Simulation summary

crystal; method; remark; result
Ni3Ti deposited on a-HfO2; DFT (r2SCAN); a learned potential made the glass; "work function Φ of the detached electrode 3.951 eV; rigid work of separation 2.780 J/m^2"
Y deposited on a-HfSiO4; DFT (r2SCAN); a learned potential made the glass; work function Φ of the detached electrode 2.89 eV
AlTi deposited on a-Al2O3; DFT (r2SCAN); a learned potential made the glass; "work function Φ of the detached electrode 3.951 eV; rigid work of separation 1.869 J/m^2"
crystalline HfAlN2 on amorphous ZrO2 with 2 O/nm² between them; DFT (r2SCAN); a learned potential made the glass; "work function Φ of the detached electrode 4.440 eV; rigid work of separation 4.661 J/m^2"